{"formula": "LaUZn2Sb2O2", "sg": "P4mm", "xc": "r2SCAN", "magnitude of CQ(Zn) [MHz]": 3.42, "highest ν_NQR(Zn) [MHz]": 0.955, "main component Vzz of the EFG tensor at O [×10²¹ V/m²]": 0.96, "O-site field-gradient asymmetry parameter": 0.95, "magnitude of CQ(O) [MHz]": 0.594, "highest ν_NQR(O) [MHz]": 0.158}
{"formula": "Zr3Ti2Sn3", "sg": "P6_3/mcm", "xc": "r2SCAN", "magnitude of CQ(Ti) [MHz]": 15.4, "highest ν_NQR(Ti) [MHz]": 3.29, "main component Vzz of the EFG tensor at Sn [×10²¹ V/m²]": 11.6, "Sn-site field-gradient asymmetry parameter": 0.25}
{"formula": "LiBaCeBr6", "sg": "P-31c", "xc": "r2SCAN+U", "magnitude of CQ(Ba) [MHz]": 5.60, "highest ν_NQR(Ba) [MHz]": 2.80, "main component Vzz of the EFG tensor at Br [×10²¹ V/m²]": -7.25, "Br-site field-gradient asymmetry parameter": 0.82, "magnitude of CQ(Br) [MHz]": 54.1, "highest ν_NQR(Br) [MHz]": 30.0}
{"formula": "CaMnB4", "sg": "Pbam", "xc": "r2SCAN", "magnitude of CQ(Mn) [MHz]": 31.1, "highest ν_NQR(Mn) [MHz]": 9.24}
{"formula": "Ba3Au4In4", "sg": "I-43m", "xc": "r2SCAN", "magnitude of CQ(In) [MHz]": 1.85, "highest ν_NQR(In) [MHz]": 0.308}
{"formula": "ZrGa2Al6", "sg": "C2/m", "xc": "r2SCAN", "magnitude of CQ(Ga) [MHz]": 25.6, "highest ν_NQR(Ga) [MHz]": 13.0}
{"formula": "Cs2AgAlCl6", "sg": "P-3m1", "xc": "r2SCAN+rVV10", "magnitude of CQ(Cl) [MHz]": 17.3, "highest ν_NQR(Cl) [MHz]": 9.24}
{"formula": "BaReO4F", "sg": "C2/m", "xc": "r2SCAN", "magnitude of CQ(Re) [MHz]": 1013, "highest ν_NQR(Re) [MHz]": 292, "main component Vzz of the EFG tensor at F [×10²¹ V/m²]": 4.21, "F-site field-gradient asymmetry parameter": 0.33}
{"formula": "Ca2HfSe4", "sg": "Pbam", "xc": "r2SCAN+rVV10", "magnitude of CQ(Hf) [MHz]": 1149, "highest ν_NQR(Hf) [MHz]": 246}
{"formula": "K2NaSbCl6", "sg": "P21/c", "xc": "r2SCAN+rVV10", "magnitude of CQ(Na) [MHz]": 0.451, "highest ν_NQR(Na) [MHz]": 0.256, "main component Vzz of the EFG tensor at Sb [×10²¹ V/m²]": -0.91, "Sb-site field-gradient asymmetry parameter": 0.94, "magnitude of CQ(Sb) [MHz]": 12.0, "highest ν_NQR(Sb) [MHz]": 3.21}
{"formula": "NiMnTe2", "sg": "P2_1/c", "xc": "r2SCAN+rVV10", "magnitude of CQ(Mn) [MHz]": 23.4, "highest ν_NQR(Mn) [MHz]": 6.84}
{"formula": "Tl3InV2Cl9", "sg": "C2/m", "xc": "r2SCAN+U+rVV10", "magnitude of CQ(V) [MHz]": 4.48, "highest ν_NQR(V) [MHz]": 0.956}
{"formula": "La2CuCdAs2O2", "sg": "P-4m2", "xc": "r2SCAN", "magnitude of CQ(As) [MHz]": 55.5, "highest ν_NQR(As) [MHz]": 30.3}
{"formula": "Rb3ScAs2", "sg": "Ibam", "xc": "r2SCAN+rVV10", "magnitude of CQ(As) [MHz]": 34.0, "highest ν_NQR(As) [MHz]": 17.2}
{"formula": "Rb2Ga2O(OH)6", "sg": "Aea2", "xc": "r2SCAN", "magnitude of CQ(Ga) [MHz]": 12.7, "highest ν_NQR(Ga) [MHz]": 6.73}
{"formula": "Ni2IrSb6", "sg": "P-31m", "xc": "r2SCAN", "magnitude of CQ(Sb) [MHz]": 266, "highest ν_NQR(Sb) [MHz]": 78.4}
{"formula": "VCrAl", "sg": "I4mm", "xc": "r2SCAN", "magnitude of CQ(Cr) [MHz]": 9.54, "highest ν_NQR(Cr) [MHz]": 4.77, "main component Vzz of the EFG tensor at Al [×10²¹ V/m²]": -2.05, "Al-site field-gradient asymmetry parameter": 0.00, "magnitude of CQ(Al) [MHz]": 7.27, "highest ν_NQR(Al) [MHz]": 2.18}
{"formula": "Cs2Cu2AuI6", "sg": "C2/m", "xc": "r2SCAN+rVV10", "magnitude of CQ(Cu) [MHz]": 37.5, "highest ν_NQR(Cu) [MHz]": 19.0}
{"formula": "TiNb6V", "sg": "Cmmm", "xc": "r2SCAN", "magnitude of CQ(V) [MHz]": 1.34, "highest ν_NQR(V) [MHz]": 0.288}
{"formula": "SrCa2SiO", "sg": "P4/mmm", "xc": "r2SCAN", "magnitude of CQ(O) [MHz]": 1.08, "highest ν_NQR(O) [MHz]": 0.325}
{"formula": "Hf2ZrIr2CuAl3", "sg": "Amm2", "xc": "r2SCAN", "magnitude of CQ(Zr) [MHz]": 34.1, "highest ν_NQR(Zr) [MHz]": 10.2, "main component Vzz of the EFG tensor at Cu [×10²¹ V/m²]": 3.78, "Cu-site field-gradient asymmetry parameter": 0.06, "magnitude of CQ(Cu) [MHz]": 20.1, "highest ν_NQR(Cu) [MHz]": 10.0}
{"formula": "NaCuTe", "sg": "P4/nmm", "xc": "r2SCAN", "magnitude of CQ(Cu) [MHz]": 2.15, "highest ν_NQR(Cu) [MHz]": 1.07, "main component Vzz of the EFG tensor at Te [×10²¹ V/m²]": 2.92, "Te-site field-gradient asymmetry parameter": 0.00}
{"formula": "Mg30CoNbO32", "sg": "P4/mmm", "xc": "r2SCAN+U", "magnitude of CQ(Nb) [MHz]": 69.2, "highest ν_NQR(Nb) [MHz]": 11.5}
{"formula": "Mg2PtAl6", "sg": "P-3m1", "xc": "r2SCAN", "magnitude of CQ(Al) [MHz]": 3.99, "highest ν_NQR(Al) [MHz]": 1.13}
{"formula": "Au4Zn2AlSn", "sg": "R-3m", "xc": "r2SCAN", "magnitude of CQ(Al) [MHz]": 3.93, "highest ν_NQR(Al) [MHz]": 1.18, "main component Vzz of the EFG tensor at Sn [×10²¹ V/m²]": 12.1, "Sn-site field-gradient asymmetry parameter": 0.00}
{"formula": "(NH4)2Be2NiF8·6H2O", "sg": "P21/c", "xc": "r2SCAN+U+rVV10", "magnitude of CQ(Be) [MHz]": 0.077, "highest ν_NQR(Be) [MHz]": 0.041, "main component Vzz of the EFG tensor at Ni [×10²¹ V/m²]": -2.48, "Ni-site field-gradient asymmetry parameter": 0.12, "magnitude of CQ(Ni) [MHz]": 9.72, "highest ν_NQR(Ni) [MHz]": 4.87}
{"formula": "NiCo3As3S5", "sg": "R3", "xc": "r2SCAN", "magnitude of CQ(Co) [MHz]": 34.9, "highest ν_NQR(Co) [MHz]": 6.91, "main component Vzz of the EFG tensor at As [×10²¹ V/m²]": 22.8, "As-site field-gradient asymmetry parameter": 0.36, "magnitude of CQ(As) [MHz]": 172, "highest ν_NQR(As) [MHz]": 87.7}
{"formula": "HfNi9Zn2", "sg": "P4/mmm", "xc": "r2SCAN", "magnitude of CQ(Zn) [MHz]": 0.530, "highest ν_NQR(Zn) [MHz]": 0.159}
{"formula": "InNbS2", "sg": "P63/mmc", "xc": "r2SCAN", "magnitude of CQ(Nb) [MHz]": 27.2, "highest ν_NQR(Nb) [MHz]": 4.53, "main component Vzz of the EFG tensor at S [×10²¹ V/m²]": -0.53, "S-site field-gradient asymmetry parameter": 0.00, "magnitude of CQ(S) [MHz]": 0.883, "highest ν_NQR(S) [MHz]": 0.442}
{"formula": "Ti2Pd2GaBi", "sg": "I-42d", "xc": "r2SCAN", "magnitude of CQ(Ga) [MHz]": 5.67, "highest ν_NQR(Ga) [MHz]": 2.83, "main component Vzz of the EFG tensor at Bi [×10²¹ V/m²]": 3.97, "Bi-site field-gradient asymmetry parameter": 0.00, "magnitude of CQ(Bi) [MHz]": 40.5, "highest ν_NQR(Bi) [MHz]": 6.75}
{"formula": "Zr2Nb2Pt", "sg": "I4/mmm", "xc": "r2SCAN", "magnitude of CQ(Nb) [MHz]": 50.5, "highest ν_NQR(Nb) [MHz]": 8.42}
{"formula": "La2Sc2CBi2", "sg": "I4/mmm", "xc": "r2SCAN+rVV10", "magnitude of CQ(Sc) [MHz]": 55.2, "highest ν_NQR(Sc) [MHz]": 11.8, "main component Vzz of the EFG tensor at C [×10²¹ V/m²]": 0.67, "C-site field-gradient asymmetry parameter": 0.00, "main component Vzz of the EFG tensor at Bi [×10²¹ V/m²]": 8.24, "Bi-site field-gradient asymmetry parameter": 0.00}